DFT results

anisotropic Eliashberg theory in PBEsol, with spin-orbit coupling predicts that Pd3Bi5Te [No. 156] has a T_c (anisotropic Eliashberg + SOC) of 0.3 K.